{"compound": "Tl3Tb2DySe6", "space_group": "C2/m", "method": "r²SCAN+rVV10", "formation energy [eV per atom]": -1.61}